Computed values

compound & symmetry & functional & result \\
\hline
trigonal RaPbSO6 & P312, #149 & GGA-PBEsol & unit cell volume 135.9 Å³; number of atoms in the cell 9 \\
rhombohedral AuGaSn2O6 & R3, #146 & SevenNet-0 (machine-learned potential) & cell volume (hexagonal axes) 375.5 Å³; number of atoms in the cell 30; volume per atom 12.52 Å³ \\